First-principles data

cubic ZrCoPdIn in F-43m by DFT-r2SCAN → log moment slope with log volume 0.63, hydrostatic bulk modulus 144 GPa